Calculated properties

## In2Se5 [C2/m, #12]
r2SCAN+rVV10 results
elastic constant (C11): 31.4 GPa
elastic constant (C12): 8.2 GPa
elastic constant (C13): 10.6 GPa
elastic constant (C22): 81.8 GPa
elastic constant (C23): 15.8 GPa
elastic constant (C33): 39.4 GPa